{"formula": "SrNiGe2", "sg": "R-3m, #166", "xc": "r2SCAN", "electrons per atom (filled shells, Ni 3d)": 8.9, "band centre from the Fermi level (filled shells, Ni 3d) [eV]": -1.96, "electrons per atom (filled shells, Ge 4s)": 1.5, "band centre from the Fermi level (filled shells, Ge 4s) [eV]": -8.60, "electrons per atom (filled shells, Ge 4p)": 3.1, "band centre from the Fermi level (filled shells, Ge 4p) [eV]": -3.07}
{"formula": "LaCH", "sg": "C2/m", "xc": "r2SCAN", "electrons per atom (filled shells, H 1s)": 1.2, "band centre from the Fermi level (filled shells, H 1s) [eV]": -3.87}
{"formula": "V3Ru3Rh2", "sg": "Pmmm, #47", "xc": "r2SCAN", "electrons per atom (filled shells, V 3d)": 3.8, "band centre from the Fermi level (filled shells, V 3d) [eV]": -2.11, "electrons per atom (filled shells, Ru 4d)": 7.3, "band centre from the Fermi level (filled shells, Ru 4d) [eV]": -2.90, "electrons per atom (filled shells, Rh 4d)": 8.2, "band centre from the Fermi level (filled shells, Rh 4d) [eV]": -3.20}
{"formula": "VRuRhAl", "sg": "F-43m", "xc": "r2SCAN", "electrons per atom (filled shells, Al 3p)": 2.2, "band centre from the Fermi level (filled shells, Al 3p) [eV]": -4.18}
{"formula": "Mg3PdIn3", "sg": "P63/mmc, #194", "xc": "r2SCAN", "electrons per atom (filled shells, Pd 4d)": 9.5, "band centre from the Fermi level (filled shells, Pd 4d) [eV]": -3.70, "electrons per atom (filled shells, In 5s)": 1.3, "band centre from the Fermi level (filled shells, In 5s) [eV]": -5.41, "electrons per atom (filled shells, In 5p)": 2.4, "band centre from the Fermi level (filled shells, In 5p) [eV]": -3.06}
{"formula": "Ag2RuF6", "sg": "P4/mnc, #128", "xc": "r2SCAN", "electrons per atom (filled shells, Ag 4d)": 9.9, "band centre from the valence band top (filled shells, Ag 4d) [eV]": -1.73, "electrons per atom (filled shells, Ru 4d)": 5.6, "band centre from the valence band top (filled shells, Ru 4d) [eV]": -4.05, "electrons per atom (filled shells, F 2p)": 5.6, "band centre from the valence band top (filled shells, F 2p) [eV]": -5.01}
{"formula": "La8CoRh2", "sg": "C2/m", "xc": "r2SCAN", "electrons per atom (filled shells, La 5d)": 2.2, "band centre from the Fermi level (filled shells, La 5d) [eV]": -1.43, "electrons per atom (filled shells, La 4f)": 0.1, "band centre from the Fermi level (filled shells, La 4f) [eV]": -1.52, "electrons per atom (filled shells, Co 3d)": 7.9, "band centre from the Fermi level (filled shells, Co 3d) [eV]": -1.71}
{"formula": "Bi2B8O15", "sg": "P21", "xc": "r2SCAN", "electrons per atom (filled shells, O 2p)": 4.9, "band centre from the valence band top (filled shells, O 2p) [eV]": -3.48}
{"formula": "Ba2TeSe", "sg": "R-3m, #166", "xc": "r2SCAN+rVV10", "electrons per atom (filled shells, Se 4p)": 5.5, "band centre from the valence band top (filled shells, Se 4p) [eV]": -1.24}
{"formula": "Ag2FeSbO6", "sg": "P21/c, #14", "xc": "r2SCAN+U", "electrons per atom (filled shells, Ag 4d)": 9.5, "band centre from the valence band top (filled shells, Ag 4d) [eV]": -2.72, "electrons per atom (filled shells, Fe 3d)": 5.6, "band centre from the valence band top (filled shells, Fe 3d) [eV]": -6.23, "electrons per atom (filled shells, Sb 5s)": 0.7, "band centre from the valence band top (filled shells, Sb 5s) [eV]": -8.58}
{"formula": "perovskite manganese metastannate", "sg": "Pnma, #62", "xc": "r2SCAN+U", "electrons per atom (filled shells, O 2p)": 5.1, "band centre from the valence band top (filled shells, O 2p) [eV]": -3.16}
{"formula": "La2PdZn2", "sg": "C2/m, #12", "xc": "r2SCAN", "electrons per atom (filled shells, La 5d)": 2.5, "band centre from the Fermi level (filled shells, La 5d) [eV]": -1.73, "electrons per atom (filled shells, La 4f)": 0.2, "band centre from the Fermi level (filled shells, La 4f) [eV]": -1.45, "electrons per atom (filled shells, Pd 4d)": 9.3, "band centre from the Fermi level (filled shells, Pd 4d) [eV]": -3.24}